{"compound": "cubic AlCu2Pt", "space_group": "#216", "method": "PBEsol", "remark": "without LO-TO splitting", "top optical phonon [cm⁻¹]": 288}
{"compound": "HfCuZn6", "space_group": "P4/mmm", "method": "HSE06", "remark": "without LO-TO splitting", "top optical phonon [cm⁻¹]": 198}